{"formula": "FeCo4", "sg": "#12", "xc": "r2SCAN", "imaginary dielectric function ε_2 (interband only) at 3 eV": 18, "imaginary dielectric function ε_2 (interband only) at 5 eV": 4.7}
{"formula": "SrCaNi8Sn4", "sg": "#97", "xc": "r2SCAN", "imaginary dielectric function ε_2 (interband only) at 0.5 eV": 66, "imaginary dielectric function ε_2 (interband only) at 0.75 eV": 41, "imaginary dielectric function ε_2 (interband only) at 1 eV": 28, "imaginary dielectric function ε_2 (interband only) at 1.25 eV": 21, "imaginary dielectric function ε_2 (interband only) at 1.5 eV": 16, "imaginary dielectric function ε_2 (interband only) at 2 eV": 9.1}
{"formula": "RhAu8", "sg": "#139", "xc": "r2SCAN", "imaginary dielectric function ε_2 (interband only) at 0.5 eV": 27, "imaginary dielectric function ε_2 (interband only) at 0.75 eV": 34, "imaginary dielectric function ε_2 (interband only) at 1 eV": 37, "imaginary dielectric function ε_2 (interband only) at 1.25 eV": 38, "imaginary dielectric function ε_2 (interband only) at 1.5 eV": 34, "imaginary dielectric function ε_2 (interband only) at 2 eV": 14}
{"formula": "DyNiP", "sg": "#194", "xc": "r2SCAN", "imaginary dielectric function ε_2 (interband only) at 0.5 eV": 22, "imaginary dielectric function ε_2 (interband only) at 0.75 eV": 19, "imaginary dielectric function ε_2 (interband only) at 1 eV": 17, "imaginary dielectric function ε_2 (interband only) at 1.25 eV": 15, "imaginary dielectric function ε_2 (interband only) at 1.5 eV": 16, "imaginary dielectric function ε_2 (interband only) at 2 eV": 12}